When α-ZrCr2 is calculated with OFR2, the isotropic shear modulus is 60.3 GPa, the isotropic Young's modulus is 164 GPa, the isotropic Poisson's ratio is 0.360, the elastic constant C11 is 268 GPa, the elastic constant C12 is 158 GPa and the elastic constant C13 is 158 GPa. We ran r2SCAN on CoInF6 (R-3, rhombohedral) and found that its volume is 13.1 Å³/atom. We ran r2SCAN on LaRhSn5 (P4/mmm, tetragonal) and found that its permittivity at 633 nm (ε1) is -3.9 and its permittivity at 633 nm (ε2) is 30. When Sc3In2GaN6 (P3m1, trigonal) is calculated with HISS, the mean electron mass is 0.26 m_e. When ScPd9Bi2 (P4/mmm, tetragonal) is calculated with r2SCAN, the nearest neighbours (Pd–Pd) is 2.80 Å, the nearest neighbours (Sc–Pd) is 2.80 Å and the nearest neighbours (Pd–Bi) is 2.87 Å. We ran r2SCAN on CaNb4O8 (Cm) and found that its resistivity times mean free path along worst axis is 85.4 ×10⁻¹⁶ Ω m². When a neutral vacant O site in Ba7LaMnNb15O48 (P1, triclinic) (O-rich) is calculated with r2SCAN, the defect formation energy is 2.92 eV. We ran PET-OMat-S (machine-learned potential) on W2VC3 (Cm) and found that its lowest optical phonon at the zone centre (negative if imaginary) is 175.0 cm⁻¹. We ran r2SCAN on CaRh2Al (P4/mmm, tetragonal) and found that its resistivity times mean free path along worst axis is 13.7 ×10⁻¹⁶ Ω m². We ran r2SCAN on the RhGe/SiGe(110) interface and found that its interface energy is 0.80 J/m². When Na7Co2O6 (Cc, monoclinic) is calculated with r2SCAN+U, the electrons per atom (filled shells, Co 3d) is 7.0, the band centre from the valence band top (filled shells, Co 3d) is -4.24 eV, the electrons per atom (filled shells, O 2p) is 5.3 and the band centre from the valence band top (filled shells, O 2p) is -2.72 eV. When HfCu5Au6 (Immm, orthorhombic) is calculated with r2SCAN, the states at the Fermi level is 0.29 per eV per atom. We ran r2SCAN+U on LaMoO4 (I41/a, tetragonal) and found that its field gradient Vzz (La) is -1.65 ×10²¹ V/m², its field gradient's asymmetry (La) is 0.00, its quadrupole coupling size (La) is 8.21 MHz, its highest NQR line (La) is 1.76 MHz, its field gradient Vzz (Mo) is -3.91 ×10²¹ V/m² and its field gradient's asymmetry (Mo) is 0.00. We ran HSE06 on Ga6P2AsSb3 (P3m1, trigonal) and found that its computed band gap is 0.00 eV. We ran r2SCAN on the (11-20) surface of MgYAlGe2 (P3m1) (4.2 Å film) and found that its surface ionization energy is 4.26 eV. When ScNbW4 (F-43m, cubic) is calculated with r2SCAN, the bulk modulus is 225 GPa. When ZrTiCu2Sn4 (P4mm) is calculated with r2SCAN, the absorption of a small sphere in water (400 to 700 nm) is 11 μm²/μm³ and the absorption of a small sphere in water (700 to 1350 nm) is 4.4 μm²/μm³. When MnTiSb2O8 (Cmmm) is calculated with r2SCAN+U, the net moment is 0.00 μB/atom. We ran SevenNet-l3i5 (machine-learned potential) on IrNi4 (I4/m, tetragonal) and found that its shear modulus (Hill average) is 94.21 GPa, its Young's modulus (Hill average) is 254.4 GPa, its elastic constant C11 is 382.7 GPa, its elastic constant C12 is 224.1 GPa, its elastic constant C13 is 243.1 GPa and its elastic constant C33 is 361.8 GPa. When ordered Al0.5Ga0.5N (R3m, rhombohedral) ((0001) plane strained biaxially by +0.8%) is calculated with PBEsol, the volume is 11.1 Å³/atom. We ran r2SCAN on ScRuAs (P-62m, hexagonal) and found that its mean interband ε2 from 800 to 2500 nm is 13. When gallium diiodide (R3c, rhombohedral) is calculated with HSE06, the computed least direct gap is 3.07 eV, the computed band gap with spin-orbit coupling is 2.85 eV and the computed least direct gap with spin-orbit coupling is 2.96 eV. We ran HSE06 + spin-orbit coupling on electrons in LiCaAlN2 (P21/c, monoclinic) and found that its Seebeck coefficient at 300 K (doping 1e+18 per cm³) is -568 μV/K, its Seebeck coefficient at 300 K (doping 1e+19 per cm³) is -371 μV/K, its Seebeck coefficient at 300 K (doping 1e+20 per cm³) is -185 μV/K and its Seebeck coefficient at 300 K (doping 1e+21 per cm³) is -52 μV/K. When Ca2PbSe3 (Immm) is calculated with r2SCAN shifted to the HSE06 gap + spin-orbit coupling, the computed onset above band gap is 0.00 eV, the onset of direct absorption at 10 per μm is 2.11 eV and the efficiency of an ideal solar cell 0.5 μm thick by direct absorption is 23.0 %.